compound, symmetry, system, method, out-of-plane displacement of outer iodine atoms (positive away from the slab centre) [angstrom]
monoclinic cesium iodide (CsI4), No. 14, "(100) surface, outermost layer half a layer of I, subsurface half a layer of I and I", r²SCAN+rVV10, -0.02